MACE-MPA-0 (machine-learned potential) predicts that tetragonal SrLaAlO4 (I4mm) has a unit cell volume of 180.4 Å³ and a number of formula units Z of 2.
GGA-PBEsol predicts that tetragonal La4Cu (I4/m) has a unit cell volume (10 atoms) of 296.0 Å³.
r²SCAN predicts that tetragonal FeNi3 (I4/mmm) has a unit cell volume (8 atoms) of 86.72 Å³.
GGA-PBEsol gives orthorhombic TiNbN2 (Pmm2) a unit cell volume (Z = 1) of 40.37 Å³.
GGA-PBEsol predicts that trigonal ZrNi3Zn2 (P-3m1) has a unit cell volume (12 atoms) of 155.4 Å³.
r2SCAN+rVV10 predicts that orthorhombic InSbSe (Pnma) has a unit cell volume (12 atoms) of 354.0 Å³.
PET-OMat-S (machine-learned potential) gives BaCaAg2Te2F2 (P4mm) a unit cell volume of 188.7 Å³ and a number of atoms in the cell of 8.
r2SCAN+rVV10 predicts that tetragonal Tl2CdGeS4 (I-42m) has a unit cell volume (Z = 2) of 390.7 Å³.
r2SCAN+U predicts that Ca3Cr2O8 (C2) has a unit cell volume of 324.2 Å³, a number of atoms in the cell of 26 and a volume per atom of 12.47 Å³.
GGA-PBEsol gives monoclinic Ag3PbP7 (P21/m) a unit cell volume of 441.7 Å³ and a number of formula units Z of 2.
PET-OMat-S (machine-learned potential) predicts that rhombohedral YNiO3 (R-3c) has a unit cell volume (hexagonal axes) of 324.0 Å³ and a number of formula units Z of 6.
r²SCAN gives triclinic CuV6O15 (P-1) a unit cell volume of 521.4 Å³ and a number of atoms in the cell of 44.
r²SCAN predicts that Ba3MgGe2 (Ibam) has a unit cell volume of 844.9 Å³ and a number of formula units Z of 4.
r²SCAN gives orthorhombic Y3MgAgAu2Ga2 (Amm2) a unit cell volume (18 atoms) of 384.8 Å³ and a volume per atom of 21.38 Å³.
HSE predicts that orthorhombic CsCdAuS2 (Cmme) has a unit cell volume of 592.0 Å³, a number of formula units Z of 4 and a volume per atom of 29.60 Å³.
GGA-PBE gives trigonal Ba2Y4Rh11 (P-3m1) a unit cell volume (Z = 1) of 345.1 Å³ and a volume per atom of 20.30 Å³.
GGA-PBE gives BaTaS3 (P63/mmc) a unit cell volume of 239.5 Å³, a number of formula units Z of 2 and a volume per atom of 23.95 Å³.
SG4 gives monoclinic HgCd2SSe2 (Cm) a unit cell volume (Z = 2) of 327.8 Å³.
MACE-MPA-0+D3(BJ) (machine-learned potential) predicts that triclinic BiSb3P4Se4 (P1) has a unit cell volume (12 atoms) of 310.0 Å³.
GGA-PBEsol predicts that Hf2SiGeS2 (P-4m2) has a unit cell volume of 98.93 Å³, a number of formula units Z of 1 and a volume per atom of 16.49 Å³.
r²SCAN predicts that monoclinic HgZnCdSe3 (Cc) has a unit cell volume (24 atoms) of 643.5 Å³ and a volume per atom of 26.81 Å³.
HSE predicts that BaLaCoO4 (I4mm) (remark: doubtful: it relaxed to a cell whose proportions differ from the given one's by over 8%) has a unit cell volume (14 atoms) of 194.6 Å³.
PET-OMat-S (machine-learned potential) predicts that orthorhombic Mo2Sn3Si (Fmm2) has a unit cell volume of 472.2 Å³ and a number of formula units Z of 4.
MACE-MPA-0 (machine-learned potential) gives MgTiO3 (C2/m) a unit cell volume (Z = 4) of 239.4 Å³.